SnHfGe₂O₈ [No. 10]
functional: GGA-PBE
conventional cell volume: 135.2 Å³
number of formula units Z: 1
volume per atom: 11.26 Å³

Cd₄Ag₃F₁₂ [No. 204]
functional: r²SCAN
cell volume: 598.9 Å³
number of atoms in the cell: 38

Mg2SnGeO6 [R3]
functional: AM05
volume of the conventional unit cell (hexagonal axes): 322.5 Å³
number of atoms in the cell: 30

In₄N₂AsSb [No. 25]
functional: PET-OMAD-S (machine-learned potential)
conventional cell volume (8 atoms): 178.8 Å³